First-principles data

| Formula | Space group | Case | Theory | Remark | Result |
|---|---|---|---|---|---|
| amorphous O0.6667Te0.3333 | - | substitutional Al on the Te site (AlTe), mean over sites | HSE06 | this method failed its lab check; a learned potential made the glass; the carrier often lies away from the defect | acceptor ionization energy (0/-) 0.79 eV; (0/-) thermodynamic transition level below the conduction band edge 3.13 eV |
| LiSbF6 | R-3, rhombohedral | substitutional Si on the Sb site (SiSb) | HSE06 | - | (+/0) thermodynamic transition level above the valence band edge 2.03 eV; donor ionization energy (+/0) 5.73 eV; acceptor ionization energy (0/-) 2.46 eV; (0/-) thermodynamic transition level below the conduction band edge 5.30 eV |
| beta-Mg2SiO4 | - | substitutional Cl on the O site (ClO), site 4e at 0 0.25 0.78 | HSE06 | - | (+/0) thermodynamic transition level above the valence band edge 6.54 eV; donor ionization energy (+/0) 0.10 eV |
| Cu2HgSiTe3S | Cm | La on Hg's site | DD-RSH-CAM | - | (+/0) thermodynamic transition level above the valence band edge 0.95 eV; donor ionization energy (+/0) 0.01 eV |
| amorphous Si0.4N0.4O0.2 | - | substitutional Nb on the Si site (NbSi), mean over sites | HSE06 | this method failed its lab check in oxides; a learned potential made the glass | (+/0) thermodynamic transition level above the valence band edge 1.91 eV; donor ionization energy (+/0) 2.78 eV; acceptor ionization energy (0/-) 2.93 eV; (0/-) thermodynamic transition level below the conduction band edge 1.75 eV |
| Na2Ca3B5O8(SO4)2(OH)2Cl | C2/c | Cl on O's site, site 8f at 0.22 0.03 0.39 | r2SCAN with HSE06 band edges | - | (+/-) thermodynamic transition level above the valence band edge 4.64 eV; (+/-) thermodynamic transition level below the conduction band edge 2.87 eV |
| Y3ONS2 | C2/m, monoclinic | substitutional C on the O site (CO) | DD-RSH-CAM | further charges may be stable | (4+/3+) thermodynamic transition level above the valence band edge 1.59 eV; (4+/3+) thermodynamic transition level below the conduction band edge 2.22 eV; (3+/-) thermodynamic transition level above the valence band edge 2.53 eV; (3+/-) thermodynamic transition level below the conduction band edge 1.28 eV; (-/2-) thermodynamic transition level above the valence band edge 3.10 eV; (-/2-) thermodynamic transition level below the conduction band edge 0.70 eV |
| monoclinic ZrO2 | P21/c, monoclinic | Ga–Ca complex (GaZr–CaZr) | PBE0 | the host may rearrange around Ca_Zr–Ga_Zr(0); the host may rearrange around Ca_Zr–Ga_Zr(-1); a level of Ca_Zr–Ga_Zr may be missing | acceptor ionization energy (0/-) 1.12 eV |